DFT results

Sc3GeSe2 in Immm, no. 71, +3% uniaxial strain along [100]
functional: MACE-MPA-0 (machine-learned potential)
remark: without LO-TO splitting
highest optical phonon frequency at Γ: 231 cm⁻¹